## Sr3Al10Si2 (space group I4/mmm)
r2SCAN results
enthalpy of formation: -0.26 eV per atom

## In6AlP4As3 (space group R3m)
r2SCAN results
enthalpy of formation: -0.41 eV per atom

## ordered Sr0.5Ca0.5TiN2 (space group P4mm, tetragonal)
r2SCAN results
enthalpy of formation: -1.61 eV per atom

## Li2US3 (space group C2/m, monoclinic)
r2SCAN results
enthalpy of formation: -1.69 eV per atom

## MgPd5In2 (space group I4/mmm, tetragonal)
PET-MAD-S 1.6 (machine-learned potential) results
enthalpy of formation: -0.56 eV per atom

## Cd2TlAlCl4 (space group Cm)
optB86b-vdW results
remark: doubtful: it includes the strain energy of another functional's geometry
enthalpy of formation: -1.05 eV per atom

## RbKCsP (space group P63mc, hexagonal)
PET-OMat-S (machine-learned potential) results
enthalpy of formation: -0.15 eV per atom

## InTaF6 (space group R-3, rhombohedral)
r2SCAN+rVV10 results
enthalpy of formation: -3.15 eV per atom

## SrRuF6 (space group C2)
r2SCAN results
enthalpy of formation: -2.86 eV per atom

## LaGaTe2 (space group P21/m)
r2SCAN results
enthalpy of formation: -1.25 eV per atom

## Pb2V3O9 (space group Cc, monoclinic)
r2SCAN+U results
enthalpy of formation: -2.17 eV per atom

## TaOsIr2 (space group P4/mmm, tetragonal)
r2SCAN results
enthalpy of formation: -0.56 eV per atom

## Y2Cu2Te (space group P-6m2, hexagonal)
OFR2 results
enthalpy of formation: -0.76 eV per atom

## NbMnRh2 (space group P4/mmm, tetragonal)
r2SCAN results
enthalpy of formation: -0.47 eV per atom

## RhBr2Cl (space group Fddd, orthorhombic)
r2SCAN+rVV10 results
enthalpy of formation: -0.69 eV per atom

## InGaBAs3 (space group Imm2, orthorhombic)
optB88-vdW results
remark: doubtful: it includes the strain energy of another functional's geometry
enthalpy of formation: 0.06 eV per atom

## Ni2Rh (space group C2/c)
r2SCAN results
enthalpy of formation: 0.00 eV per atom

## Li2WS3 (space group R-3c, rhombohedral)
HSE06 results
remark: doubtful: it includes the strain energy of another functional's geometry
enthalpy of formation: -0.80 eV per atom

## Hf2InB2 (space group Cmmm)
r2SCAN results
enthalpy of formation: -0.67 eV per atom

## Nb2WSe2S4 (space group Cm, monoclinic)
PET-MAD-S 1.6 (machine-learned potential) results
remark: doubtful: it includes the strain energy of another functional's geometry
enthalpy of formation: -0.96 eV per atom

## Sc2In3 (space group P4/m, tetragonal)
r2SCAN results
enthalpy of formation: -0.48 eV per atom

## Ta7Re4B4 (space group Immm, orthorhombic)
r2SCAN results
enthalpy of formation: -0.70 eV per atom

## Zr3Ni12In (space group P4/mmm, tetragonal)
r2SCAN results
enthalpy of formation: -0.33 eV per atom

## MgIn2Sn3 (space group Cmmm, orthorhombic)
r2SCAN results
enthalpy of formation: 0.06 eV per atom